DFT-HSE06 run on amorphous TiO2, interstitial Co (remark: this method failed its lab check; a learned potential made the glass; the carrier often lies away from the defect) finished: SD of the (+1/0) level above E_V over sites = 0.20 eV, SD of the (+2/0) level above E_V over sites = 0.05 eV
DFT-HSE06 run on a-Te0.3333O0.6667, N at an interstitial site (remark: this method failed its lab check; a learned potential made the glass; often metastable) finished: SD of the (-1/-2) level above E_V over sites = 0.24 eV
DFT-HSE06 run on amorphous Ga2O3, Sn on Ga's site (remark: this method failed its lab check; a learned potential made the glass) finished: SD of the (0/-1) level above E_V over sites = 0.40 eV, SD of the (+1/-1) level above E_V over sites = 0.33 eV
DFT-HSE06 run on amorphous La2Si2O7, As on Si's site (remark: this method failed its lab check; a learned potential made the glass) finished: SD of the (+1/0) level above E_V over sites = 0.43 eV, SD of the (0/-1) level above E_V over sites = 0.42 eV, SD of the (+1/-1) level above E_V over sites = 0.36 eV
DFT-HSE06 run on amorphous InGaZnO4, In on Ga's site (remark: this method failed its lab check; a learned potential made the glass) finished: SD of the (+1/0) level above E_V over sites = 0.23 eV
DFT-HSE06 run on a-Al0.25Hf0.125O0.625, Sb at the Hf position (remark: this method failed its lab check; a learned potential made the glass) finished: SD of the (+1/0) level above E_V over sites = 0.45 eV, SD of the (0/-1) level above E_V over sites = 0.38 eV, SD of the (+1/-1) level above E_V over sites = 0.41 eV
DFT-HSE06 run on amorphous MgAl2O4, Sb on Al's site (remark: this method failed its lab check; a learned potential made the glass; often metastable) finished: SD of the (0/-1) level above E_V over sites = 0.43 eV
DFT-HSE06 run on a-Hf0.1667Si0.1667O0.6667, native O interstitial (remark: this method failed its lab check; a learned potential made the glass) finished: SD of the (+1/0) level above E_V over sites = 0.31 eV, SD of the (0/-1) level above E_V over sites = 0.30 eV, SD of the (-1/-2) level above E_V over sites = 0.29 eV, SD of the (0/-2) level above E_V over sites = 0.20 eV
DFT-HSE06 run on a-Ta0.2857O0.7143, Fe at the Ta position (remark: this method failed its lab check; a learned potential made the glass; the carrier often lies away from the defect) finished: SD of the (-3/-4) level above E_V over sites = 0.20 eV
DFT-HSE06 run on amorphous Si3N4, Y on Si's site (remark: this method failed its lab check in oxides; a learned potential made the glass; the carrier often lies away from the defect) finished: SD of the (0/-1) level above E_V over sites = 0.27 eV